First-principles data

Task: estimate the PET-OMAD-S (machine-learned potential) result for In6Se3S in Pm.
Answer: ΔE_f -0.37 eV/atom

Q: What does r2SCAN give for In3GaAl3P7 in R3m, No. 160?
A: The ΔE_f is -0.52 eV/atom.